AgNCO (R3m) was studied in r2SCAN, where its effective mass of electrons equals 0.65 m_0.

LaPdGa6 (P4/mmm) was studied in r2SCAN, where its bulk modulus B equals 87 GPa.

Within PBEsol, InSc3B (Pm-3m) (at the lattice parameters of Sc3InN) is found to have a lowest Γ-point phonon frequency excluding acoustic modes (imaginary reported as negative) of 135.8 cm^-1, a dimensionless electron–phonon coupling λel-ph of 0.688 and an electronic mean free path at T = 300 K of 2.176 nm.

Y2Ru2Ge (Immm) was studied in r2SCAN, where its average volume per atom equals 19.9 Å³/atom.

Within r2SCAN, alpha-AlLi3H6 is found to have a magnetic moment of 0.00 μB/atom.

HgF2 (Fm-3m) was studied in PBE, where its lowest Γ-point phonon frequency excluding acoustic modes (imaginary reported as negative) equals 171.6 cm^-1.

Within PBEsol, TaSiAs (P4/nmm) is found to have a C33 of 356.1 GPa, a C44 of 99.23 GPa, a VRH Poisson's ratio of 0.238, a longitudinal sound velocity vl (polycrystalline) of 5.703 km s⁻¹, a transverse wave speed cT in a polycrystalline solid of 3.345 km s⁻¹ and a Debye temperature from elastic wave velocities of 439.7 K.

Within r2SCAN+D4, NbTaO2Br4 (P1) is found to have an E_form of -1.80 eV/atom.

cubic antiperovskite AlLa3N was studied in PBEsol, where its a-axis lattice constant equals 5.027 Å, its D_calc equals 5.982 g/cc, its mean NN distance equals 2.722 Å and its average distance between Al and its 12 nearest neighbours equals 3.555 Å. Experimentally, it has a = 5.07 Å (cubic, nitrogen-deficient).

Mn2NiO4 (Cmc21) was studied in r2SCAN+U, where its magnetic moment equals 0.00 μB/atom. Measurements on Mn2NiO4 (phase not stated) find a saturation moment per atom of 0.05 μB (4.2 K, cation distribution parameter y = 0.74).

B2 AlPt was studied in r2SCAN, where its flat-surface solar absorptance equals 29 %, its quasi-static Q_LSPR (−ε1/ε2) at 633 nm equals 0.54, its optical reflectance for 633 nm light equals 51 % and its T_vis (daylight, 10 nm thick film) equals 41 %.

NaZnAlN2 (P42/m) was studied in r2SCANh, where its calculated min. direct gap equals 3.75 eV, its D_calc equals 3.39 g/cc and its energy above the lowest-energy combination of other phases equals 212 meV/atom.

Within r2SCAN+rVV10, K2AgSb (P63/mmc) is found to have an E_form of -0.39 eV/atom.

BiCaKF6 (P-6) was studied in r2SCAN, where its calculated min. direct gap equals 6.14 eV.

Within r2SCAN+rVV10, ordered Cd0.5Hg0.5Br2 (C2/m) is found to have a calculated E_gap of 2.18 eV.

Within PBEsol, TaN (I41md) is found to have a Debye temperature from elastic wave velocities of 629.8 K.